Simulation summary

Compound	Symmetry	Method	Volume [Å³/atom]
cubic Ag3GeO4	P-43n	DFT-r2SCAN	13.7